Calculated properties

Crystal	Space group	Case	Theory	Optical gap (first bright exciton, SOC-corrected) [eV]
CaMg(O2)2	R-3	gap: G0W0	derived from HSE06, and from the Bethe-Salpeter equation (on r²SCAN's bands, from G0W0's gap), with any spin-orbit correction	6.22